Simulation summary

When La₂SSeH₂ in No. 164 is calculated with mBEEF, the cell volume V (6 atoms) is 113.9 Å³. When Ge₃Pb₆C in No. 160 is calculated with HSE06 hybrid DFT, the cell volume V (hexagonal axes) is 931.3 Å³, the number of atoms in the cell is 30 and the volume per atom is 31.04 Å³. When MoCo3Si4 in R3 is calculated with HSE06 hybrid DFT, the cell volume V (hexagonal axes, Z = 3) is 280.1 Å³ and the volume per atom is 11.67 Å³. We ran r2SCAN meta-GGA on CsAgI₂ in No. 140 and found that its cell volume V (16 atoms) is 648.0 Å³. We ran r2SCAN meta-GGA on Pb₂SSe in No. 123 and found that its cell volume V is 112.5 Å³, its number of formula units Z is 1 and its volume per atom is 28.11 Å³. When SrGeTeO₆ in No. 149 is calculated with r2SCAN meta-GGA, the cell volume V is 121.4 Å³ and the number of formula units Z is 1. When SrCd2As2 in P-3m1 is calculated with MACE-MPA-0 (machine-learned potential), the cell volume V is 132.3 Å³, the number of atoms in the cell is 5 and the volume per atom is 26.47 Å³. We ran GGA-PBEsol on HfPtSi in No. 62 and found that its cell volume V is 189.0 Å³ and its number of atoms in the cell is 12. When Pd₄Ag₂MgZn in No. 123 is calculated with HSE06 hybrid DFT, the cell volume V is 124.5 Å³ and the number of formula units Z is 1. We ran GGA-PBEsol on IrGe₂ in No. 225 and found that its cell volume V (12 atoms) is 206.1 Å³. We ran r2SCAN-L on C15 YbPt₂ and found that its cell volume V (Z = 8) is 444.7 Å³ and its volume per atom is 18.53 Å³. We ran r2SCAN+D3(BJ) on Cu₂Bi₂ZrO₄Se₂ in No. 139 and found that its cell volume V is 334.1 Å³, its number of atoms in the cell is 22 and its volume per atom is 15.19 Å³. When Rb₂NiVCl₆ in No. 225 is calculated with GGA-PBE, the cell volume V (40 atoms) is 975.2 Å³. We ran PET-OMat-S (machine-learned potential) on VCo4Ga3 in P4/mmm and found that its cell volume V (Z = 1) is 96.32 Å³. When chromium orthovanadate in No. 9 is calculated with r2SCANh, the cell volume V (Z = 4) is 239.3 Å³ and the volume per atom is 9.970 Å³. When LuScCu₂O₄ in No. 164 is calculated with r2SCAN+D3(BJ), the cell volume V is 107.7 Å³ and the number of formula units Z is 1.